K2MnSe2 (Ibam) by r2SCAN+rVV10 → average partial charge on potassium by Bader partitioning 0.80 e, average partial charge on manganese by Bader partitioning 1.01 e, average partial charge on selenium by Bader partitioning -1.30 e
Fe3Pd12Al (P4/mmm) by r2SCAN → average partial charge on iron by Bader partitioning 0.84 e, average partial charge on palladium by Bader partitioning -0.36 e, average partial charge on aluminum by Bader partitioning 1.74 e
Hf10VSb5 (I422) by r2SCAN → average partial charge on hafnium by Bader partitioning 0.92 e, average partial charge on vanadium by Bader partitioning -0.63 e, average partial charge on antimony by Bader partitioning -1.71 e
C15H11NO4 (P-1) by r2SCAN+rVV10 → average partial charge on carbon by Bader partitioning 0.31 e, average partial charge on hydrogen by Bader partitioning 0.14 e, average partial charge on oxygen by Bader partitioning -1.22 e, average partial charge on nitrogen by Bader partitioning -1.29 e